We ran r2SCAN meta-GGA on Zn$_{7}$Ir$_{5}$Sr (Imm2) (remark: metallic, and in good metals electrons carry most of the heat) and found that its K/G is 2.47, its longitudinal wave velocity is 4.33 km s⁻¹, its shear wave velocity is 2.22 km s⁻¹, its Debye velocity is 2.49 km s⁻¹, its T$_{D}$ is 295 K and its minimum lattice contribution to the thermal conductivity is 0.77 W/(m·K).
When C$_{14}$H$_{11}$BrO$_{2}$S (P2$_{1}$) is calculated with r2SCAN+rVV10, the K/G is 2.52, the longitudinal wave velocity is 3.46 km s⁻¹, the shear wave velocity is 1.77 km s⁻¹, the Debye velocity is 1.98 km s⁻¹, the T$_{D}$ is 270 K and the minimum lattice contribution to the thermal conductivity is 0.82 W/(m·K).
When BiSn2Te4 (Fdd2) is calculated with r2SCAN+rVV10 (remark: metallic, and in good metals electrons carry most of the heat), the K/G is 2.49, the longitudinal wave velocity is 2.97 km s⁻¹, the shear wave velocity is 1.52 km s⁻¹, the Debye velocity is 1.70 km s⁻¹, the T$_{D}$ is 156 K and the minimum lattice contribution to the thermal conductivity is 0.32 W/(m·K).
We ran r2SCAN meta-GGA on YCuSnS3 (P2_1/m, No. 11) and found that its K/G is 1.91, its longitudinal wave velocity is 4.01 km s⁻¹, its shear wave velocity is 2.23 km s⁻¹, its Debye velocity is 2.48 km s⁻¹, its T$_{D}$ is 263 K and its minimum lattice contribution to the thermal conductivity is 0.60 W/(m·K).
When Ag$_{4}$La (I4/mmm) is calculated with r2SCAN meta-GGA (remark: metallic, and in good metals electrons carry most of the heat), the K/G is 4.95, the longitudinal wave velocity is 3.36 km s⁻¹, the shear wave velocity is 1.34 km s⁻¹, the Debye velocity is 1.52 km s⁻¹, the T$_{D}$ is 161 K and the minimum lattice contribution to the thermal conductivity is 0.43 W/(m·K).
When AuPd$_{2}$Ba$_{2}$ (Immm) is calculated with r2SCAN meta-GGA (remark: metallic, and in good metals electrons carry most of the heat), the K/G is 2.99, the longitudinal wave velocity is 3.03 km s⁻¹, the shear wave velocity is 1.46 km s⁻¹, the Debye velocity is 1.64 km s⁻¹, the T$_{D}$ is 164 K and the minimum lattice contribution to the thermal conductivity is 0.37 W/(m·K).
When GaCrNb$_{6}$ (Pm$\bar{3}$) is calculated with r2SCAN meta-GGA (remark: metallic, and in good metals electrons carry most of the heat), the K/G is 1.98, the longitudinal wave velocity is 5.85 km s⁻¹, the shear wave velocity is 3.21 km s⁻¹, the Debye velocity is 3.58 km s⁻¹, the T$_{D}$ is 413 K and the minimum lattice contribution to the thermal conductivity is 1.0 W/(m·K).
We ran r2SCAN+rVV10 on TaTi$_{2}$Te$_{6}$ (C2/m) (remark: metallic, and in good metals electrons carry most of the heat) and found that its K/G is 1.43, its longitudinal wave velocity is 2.96 km s⁻¹, its shear wave velocity is 1.78 km s⁻¹, its Debye velocity is 1.97 km s⁻¹, its T$_{D}$ is 194 K and its minimum lattice contribution to the thermal conductivity is 0.40 W/(m·K).
We ran r2SCAN meta-GGA on Au$_{2}$IrY$_{3}$ (P4/mmm) (remark: metallic, and in good metals electrons carry most of the heat) and found that its K/G is 3.22, its longitudinal wave velocity is 3.74 km s⁻¹, its shear wave velocity is 1.75 km s⁻¹, its Debye velocity is 1.97 km s⁻¹, its T$_{D}$ is 210 K and its minimum lattice contribution to the thermal conductivity is 0.51 W/(m·K).
We ran r2SCAN meta-GGA on Sc2Ni2Rh4P (I4/mmm) (remark: metallic, and in good metals electrons carry most of the heat) and found that its K/G is 3.91, its longitudinal wave velocity is 5.52 km s⁻¹, its shear wave velocity is 2.41 km s⁻¹, its Debye velocity is 2.72 km s⁻¹, its T$_{D}$ is 333 K and its minimum lattice contribution to the thermal conductivity is 0.97 W/(m·K).
When AlFeMn (P4/nmm) is calculated with r2SCAN meta-GGA (remark: metallic, and in good metals electrons carry most of the heat), the K/G is 1.90, the longitudinal wave velocity is 5.67 km s⁻¹, the shear wave velocity is 3.15 km s⁻¹, the Debye velocity is 3.51 km s⁻¹, the T$_{D}$ is 440 K and the minimum lattice contribution to the thermal conductivity is 1.2 W/(m·K).
When Sr$_{4}$SiAs$_{4}$ (P4$_{2}$/nmc) is calculated with r2SCAN+rVV10, the K/G is 1.61, the longitudinal wave velocity is 4.47 km s⁻¹, the shear wave velocity is 2.61 km s⁻¹, the Debye velocity is 2.89 km s⁻¹, the T$_{D}$ is 282 K and the minimum lattice contribution to the thermal conductivity is 0.58 W/(m·K).